{"formula": "Cr1 Mo1 O4", "sg": "P-421m, #113", "xc": "r²SCAN", "volumetric mass density [g/cc]": 5.56, "energy of cohesion [eV per atom]": 5.64}
{"formula": "Br6 Cs2 Sn1 V1", "sg": "Fm-3m, #225", "xc": "r2SCAN+U+rVV10", "volumetric mass density [g/cc]": 4.46}
{"formula": "Hf1 O8 Sn1 Zn4", "sg": "P2/m, #10", "xc": "r²SCAN", "volumetric mass density [g/cc]": 6.999, "mean NN distance [angstrom]": 1.960, "lattice parameter along the a axis [angstrom]": 5.211, "b-axis lattice constant [angstrom]": 3.252, "lattice constant c [angstrom]": 9.614, "angle β between the conventional lattice vectors a and c [deg]": 90.21}
{"formula": "low-temperature Li3AsO4", "experimental value": "density 3.07 g/cm³ (orthorhombic, 288 K)", "xc": "r²SCAN", "volumetric mass density [g/cc]": 3.20, "energy of cohesion [eV per atom]": 4.46}
{"formula": "HfFe4Sn", "sg": "F-43m", "xc": "r²SCAN", "volumetric mass density [g/cc]": 9.80, "ΔE vs. competing phases [meV/atom]": 14, "energy of cohesion [eV per atom]": 4.83, "N(EF) [per eV per atom]": 1.14}
{"formula": "Cl3 Cr1 I1 V1", "sg": "C2/c, #15", "xc": "r2SCAN+U+rVV10", "volumetric mass density [g/cc]": 3.59, "ΔE vs. competing phases [meV/atom]": 83}
{"formula": "Na1 O2 Sb1", "sg": "C2/c, #15", "xc": "r²SCAN", "volumetric mass density [g/cc]": 4.75, "ΔE vs. competing phases [meV/atom]": 13, "energy of cohesion [eV per atom]": 3.94}
{"formula": "B2 I1 Li3", "sg": "P63/mmc, #194", "xc": "r²SCAN", "volumetric mass density [g/cc]": 2.11, "energy of cohesion [eV per atom]": 3.33, "N(EF) [per eV per atom]": 0.21}
{"formula": "Cl2 Cs1 I1", "sg": "R-3m, #166", "experimental value": "density 3.86 g/cm³", "xc": "PBE", "volumetric mass density [g/cc]": 3.51, "ΔE vs. competing phases [meV/atom]": -30, "energy of cohesion [eV per atom]": 2.38}
{"formula": "Ni2 Si2 Y1", "sg": "I4/mmm, #139", "xc": "PBE", "volumetric mass density [g/cc]": 5.79, "ΔE vs. competing phases [meV/atom]": -68, "energy of cohesion [eV per atom]": 5.43, "N(EF) [per eV per atom]": 0.64}
{"formula": "NaAsSe2", "sg": "Cc", "xc": "r2SCAN+rVV10", "volumetric mass density [g/cc]": 4.13, "ΔE vs. competing phases [meV/atom]": -34, "energy of cohesion [eV per atom]": 3.04}
{"formula": "Co2 Ge1 Mn1", "sg": "Fm-3m, #225", "xc": "r²SCAN", "volumetric mass density [g/cc]": 8.87, "energy of cohesion [eV per atom]": 4.41, "N(EF) [per eV per atom]": 0.311}